DFT (PBEsol) predicts that the (101) surface of AuAgIn4 [P4/mmm] (15.1 Å film) has a γ_surf of 0.7 J/m^2.